[PET-OMAD-S (machine-learned potential)] monoclinic AlB3P4 (Cm): average linear CTE at 300 K = 1.911 ppm/°C, thermodynamic Grüneisen parameter γth at 300 K = 0.355, Cp (300 K) = 136.40 J/(mol K), entropy at 298.15 K = 112.80 J/(mol K)
[PBEsol+DMFT] Nb4TaC5 (I4/m): γel = 8.71 mJ/(mol K²)
[r2SCAN+rVV10] orthorhombic CsGdSiS4 (P2_12_12_1): heat capacity at 50 K and constant volume = 52.5 J/(mol K), heat capacity at 100 K and constant volume = 96.6 J/(mol K), heat capacity at 200 K and constant volume = 137.9 J/(mol K), heat capacity at 298 K and constant volume = 154.7 J/(mol K), heat capacity at 600 K and constant volume = 168.7 J/(mol K), heat capacity at 1000 K and constant volume = 172.2 J/(mol K)
[r2SCAN, harmonic, at constant volume] rhombohedral potassium iodate (KIO3) (R3c): harmonic heat capacity CV at 298 K (r2SCAN) = 102.0 J/(mol K); vs lab value: KIO3 (γ): heat capacity = 106.1 J/(mol K) (298 K)
[r2SCAN+rVV10] Hf20.5Al19.7O38.3N21.5 glass (remark: a learned potential made the glass): phonon entropy at 300 K = 2.06 k_B per atom, zero-point energy (ZPE) = 78.4 meV per atom
[a learned potential, quasi-harmonic to first order, at constant pressure, on a structure that the potential relaxed and DFT didn't] tetragonal Re4Al3 (I4/mmm): molar heat capacity Cp at 300 K using a machine-learning force field = 156.8 J/(mol K)
[DFT-r2SCAN] pyrite-type CdS2 (Pa-3): vibrational entropy at 50 K = 13.2 J/(mol K), vibrational entropy at 100 K = 36.3 J/(mol K), vibrational entropy at 200 K = 73.8 J/(mol K), vibrational entropy at 298 K = 99.9 J/(mol K), vibrational entropy at 600 K = 149.4 J/(mol K), vibrational entropy at 1000 K = 187.2 J/(mol K)
[PBEsol+DMFT] trigonal AuCuBr6 (P-3): γel = 18.560 mJ/(mol K²)
[DFT-r2SCAN] cubic MnCoRhGa (F-43m): hull distance = 33 meV per atom, energy of cohesion = 4.50 eV atom⁻¹, DOS at the Fermi level = 0.26 per eV per atom, Sommerfeld constant without mass enhancement = 2.48 mJ/(mol K²), ρ = 9.25 g/cm3
[DFT-r2SCAN] monoclinic Ti4Cr2C3P3 (C2/c): hull distance = 65 meV per atom, energy of cohesion = 5.73 eV atom⁻¹, DOS at the Fermi level = 0.42 per eV per atom, Sommerfeld constant without mass enhancement = 11.8 mJ/(mol K²), ρ = 4.91 g/cm3
[DFT-r2SCAN] hexagonal HfSe (P-6m2): softest optical mode frequency at q = 0 (negative if unstable) = 210.4 cm-1, average linear CTE at 300 K = 7.758 ppm/°C, thermodynamic Grüneisen parameter γth at 300 K = 1.572, Cp (300 K) = 47.82 J/(mol K), entropy at 298.15 K = 65.98 J/(mol K)
[PBEsol+DMFT] Rb2NbVO2I8 (P-1): γel = 38.16 mJ/(mol K²)